PBEsol predicts that Cs2Rb3AgO2Te (Pmm2) (remark: doubtful) has a static dielectric constant κ of 9.1.